barium magnesium titanium nitride (BaMg3TiN4) [Cm], holes by r²SCAN+SOC -> thermoelectric power at room temperature and a carrier density of 1e+18 cm⁻³ 631 μV/K, thermoelectric power at room temperature and a carrier density of 1e+19 cm⁻³ 434 μV/K, thermoelectric power at room temperature and a carrier density of 1e+20 cm⁻³ 245 μV/K, thermoelectric power at room temperature and a carrier density of 1e+21 cm⁻³ 108 μV/K
Mg2Te3O8 [C2/c], holes by r²SCAN+SOC -> thermoelectric power at room temperature and a carrier density of 1e+18 cm⁻³ 658 μV/K, thermoelectric power at room temperature and a carrier density of 1e+19 cm⁻³ 460 μV/K, thermoelectric power at room temperature and a carrier density of 1e+20 cm⁻³ 266 μV/K, thermoelectric power at room temperature and a carrier density of 1e+21 cm⁻³ 91 μV/K